Computed values

[PET-OMat-S (machine-learned potential)] Zr2VSi2 (zirconium vanadium silicide) in P4/mbm: lowest optical phonon at the zone centre (negative if imaginary) = 95.43 cm⁻¹
[r2SCAN] Nb-Pt-Zn compound NbPt2Zn in P4/mmm, (1 0 0) surface plane, half a layer of Pt termination above NbZn: outer atoms move out from slab middle (Pt) = 0.04 Å
[r2SCAN+rVV10 shifted to the HSE06 gap] CeAgCl6 (cerium silver chloride) in C2/m: refractive index at long wavelengths = 2.15, electronic permittivity = 4.63, refractive index at 589 nm = 2.24, birefringence at long wavelengths = 0.480, birefringence at 589 nm = 0.359, onset of direct absorption at 1 per μm = 1.59 eV
[r2SCAN+rVV10] KCeSe4 (potassium cerium selenide) in P4/nbm: computed least direct gap = 0.72 eV